Al2TeS2 (I4_1md), at 300 K; r²SCAN+rVV10; frequency below which heat is carried in 100 nm grains (50%) 64 cm-1; frequency below which heat is carried in 100 nm grains (90%) 205 cm-1
SrZn2N2 (P-3m1), at 600 K; r2SCAN; frequency below which heat is carried in 100 nm grains (50%) 104 cm-1; frequency below which heat is carried in 100 nm grains (90%) 186 cm-1